Calculated properties

We ran r2SCAN on Li2SnGeS4 (Cm) and found that its density-of-states mass of the electrons is 1.22 mₑ, its density-of-states mass of the holes is 2.93 mₑ, its electrons' least distance to the next band, among the states near their edge is 0.46 eV, its electron mass in the lightest direction is 0.30 mₑ, its electron mass in the heaviest direction is 1.48 mₑ and its distance from the electrons' edge to the other spin's is 0.00 eV.